Simulation summary

derived from a calculation of masses (PBEsol's bands fitted to HSE06's, with spin-orbit coupling) predicts that ZrSeS (P3m1) has a limited electron density-of-states effective mass (HSE06) of 1.98 m₀.